Ba2WO3F4 (Cc, no. 9), oxygen-site chlorine (ClO), site 4a at 0.06 0.41 0.18; HSE06 hybrid DFT; E(1+/0) - E_VBM 3.60 eV; E_CBM - E(1+/0) 1.70 eV; E(0/1-) - E_VBM 5.06 eV; E_CBM - E(0/1-) 0.23 eV
scandium(III) fluoride (ScF3) (Pm-3m, no. 221), scandium-site zirconium (ZrSc); HSE06 hybrid DFT; E(1+/0) - E_VBM 7.81 eV; E_CBM - E(1+/0) 0.98 eV
ZnInGaO4 (R3m), S on O's site, site 3a at 0 0 0.36; r²SCAN with HSE06 band edges (remark: further charges may be stable); E(1+/0) - E_VBM 0.95 eV; E_CBM - E(1+/0) 2.06 eV
orthorhombic silicon monophosphide (Cmc21, no. 36), silicon-site vacancy (VSi), site 4a at 0 0.2 0.44; HSE06 hybrid DFT (remark: further charges may be stable); E(0/1-) - E_VBM 1.32 eV; E_CBM - E(0/1-) 0.56 eV; E(1-/2-) - E_VBM 1.38 eV; E_CBM - E(1-/2-) 0.50 eV
hexagonal lanthanum sesquioxide (P-3m1, no. 164), lanthanum-site silicon (SiLa); PBE0; E(1+/1-) - E_VBM 5.05 eV
Ra2SrSe3 (P-3m1, no. 164), strontium on the radium site (SrRa); r²SCAN+rVV10 with HSE06 band edges; E(1+/0) - E_VBM 0.06 eV; E_CBM - E(1+/0) 2.90 eV
hafnon (hafnium(IV) silicate), silicon-site boron (BSi); HSE06 hybrid DFT; E(1+/0) - E_VBM 0.65 eV; E_CBM - E(1+/0) 6.59 eV; E(0/1-) - E_VBM 1.15 eV; E_CBM - E(0/1-) 6.09 eV
Cu6TaNbSe8 (F-43m, no. 216), copper on the tantalum site (CuTa); r²SCAN with HSE06 band edges; E(1-/2-) - E_VBM 2.00 eV; E_CBM - E(1-/2-) 0.30 eV